Calculated properties

Crystal  Symmetry  System  expt.  Theory  Remark  Computed band gap [eV]
CaGd$_2$Te$_4$  P2/m, No. 10  -  -  HSE06  -  1.29
AlMgSbTe$_4$  I$\bar{4}$, No. 82  -  -  PBE0  -  1.20
tribarium silicate  P$\bar{4}$3m, No. 215  -  -  DD-PBE0  -  5.58
F$_7$HfSm  P2$_1$, No. 4  -  -  GW (G0W0@r2SCAN)  4f levels left out  11.54
Pb$_2$PuTe$_6$Tl$_3$  C2/m, No. 12  -  -  r2SCAN+rVV10  -  0.00
C$_8$H$_8$I$_4$  P2$_1$/c, No. 14  +1% uniaxial deformation along [010]  -  rVV10  -  2.19
C$_4$H$_{12}$I$_5$N  C2/c, No. 15  -  -  HSE06  -  1.94
Co$_2$Pt  C2/m, No. 12  (1 0 0)-oriented surface, d$_{slab}$ = 7.7 Å  -  HSEsol  -  0.00
Ge$_5$Ho$_2$Rh$_3$  Ibam, No. 72  -  -  r2SCAN  4f levels left out  0.00
BaC$_2$Ca$_2$F$_2$O$_6$  Cmcm, No. 63  -  -  HSE06  -  6.78
Bi$_8$Pd$_3$Pt  R$\bar{3}$, No. 148  (0001)-oriented surface, d$_{slab}$ = 7.8 Å  -  optB88-vdW  -  0.00
hexagonal InGaO3  P63/mmc  -  InGaO3 (β-Ga2O3 type, C2/m): band gap 3.3 eV (approximate)  HSE06  -  3.28
FrO$_2$Sc  Pna2$_1$, No. 33  -  -  HSE06  -  4.61
MoSnV$_2$  P4/mmm, No. 123  -  -  r2SCAN  -  0.00
NiSe3O9  Cc  -  -  HSE06  -  4.17
Au$_2$CaGeTi  I$\bar{4}$m2, No. 119  -  -  HSE06  -  0.00
CdPSbSr$_2$  Cmc2$_1$, No. 36  -  -  HSE06  -  0.99
CdSb$_2$  I4$_1$22, No. 98  (110) in-plane biaxial strain of +0.75%  -  LDA  -  0.00
Al$_4$MoPt$_2$Ta  Pmmm, No. 47  -  -  HSEsol  -  0.00
F$_3$Mn$_2$O  Pnma, No. 62  -  -  r2SCAN+U  -  1.30
CaNi4O8  R-3m  +1% biaxial strain in the (0001) plane  -  PBEsol  -  0.00
Bi$_2$CaO$_4$  C2/m, No. 12  (1 1 0)-oriented surface, d$_{slab}$ = 13.3 Å  -  LDA  -  2.00
Mo$_3$S$_6$Te$_2$Ti  P3m1, No. 156  +3% biaxial strain in (0001), no Poisson relaxation  -  LDA  -  0.00
S$_2$Se$_4$Sn$_2$Zr  P$\bar{3}$m1, No. 164  at the lattice parameters of Sn$_2$TiS$_2$Se$_4$  -  HSE06  -  0.98
Au$_3$Bi$_4$Sm$_3$  I$\bar{4}$3d, No. 220  -  -  HSE06+D3  4f levels left out  0.85
Mn$_3$V  Pm$\bar{3}$m, No. 221  -  -  PBEsol+DMFT  -  0.00
CaCl$_4$Cs$_2$  I4/mmm, No. 139  -  -  HSE06  -  6.42
Na$_2$PaPuS$_4$  P2/m, No. 10  -  -  HSE06  -  0.00
AlIn$_2$S$_6$Y  C2/c, No. 15  -  -  HSE06  -  2.75
AlRhRuTi  F$\bar{4}$3m, No. 216  (110) in-plane biaxial strain of +2.4%  -  HSE06  doubtful  0.22
zircon (ZrSiO$_4$)  -  (110) in-plane biaxial strain of +4.5%  unstrained ZrSiO4 (body-centred tetragonal, I41/amd): band gap 6.5 eV (approximate)  LDA (VWN)  -  4.20
Sr2Sn  Fm-3m  -  -  GLLB-SC  -  1.41